{"compound": "intermetallic CoGa3", "space_group": "P42/mnm, no. 136", "method": "vdW-DF3-opt2", "unit cell volume (16 atoms) [Å³]": 249.8, "volume per atom [Å³]": 15.61}